DFT results

crystal; symmetry; method; magnetic moment per atom [μB/atom]
cerium technetium bromide (Ce7TcBr12); R-3, rhombohedral; r²SCAN+U; 0.00